DFT results

## SrZr2N3 [Immm]
DFT-r2SCAN results
E_hull: 59 meV atom⁻¹
energy of cohesion: 6.23 eV atom⁻¹
total DOS at the Fermi energy: 0.36 per eV per atom
Sommerfeld parameter γ from the bare DOS at E_F: 5.10 mJ/(mol K²)
crystallographic density D_x: 5.73 g/cm³

## cubic ZrRuCo4 [F-43m]
PBEsol+DMFT results
electronic specific heat coefficient: 78.30 mJ/(mol K²)

## rhombohedral ScInSe2 [R-3m]
self-consistent phonons (a learned potential corrected by r2SCAN+rVV10, on DFT's structure as the potential relaxed it when warm) results
SCPH vibrational entropy S_vib at 300 K (r2SCAN-corrected potential): 166.0 J/(mol K)
F_vib(300 K, SCPH, r2SCAN-corrected MLIP): -49.8 meV atom⁻¹
equilibrium volume at 300 K (SCPH, r2SCAN-corrected MLIP): 25.48 Å^3/atom
σ^A (300 K, SCPH, r²SCAN+rVV10-corrected ML potential): 0.29

## orthorhombic Ca2Au2Sn [Immm]
DFT-r2SCAN results
E_hull: 27 meV atom⁻¹
energy of cohesion: 3.66 eV atom⁻¹
total DOS at the Fermi energy: 0.27 per eV per atom
Sommerfeld parameter γ from the bare DOS at E_F: 3.20 mJ/(mol K²)
crystallographic density D_x: 8.03 g/cm³
formation enthalpy with spin-orbit coupling: -0.805 eV atom⁻¹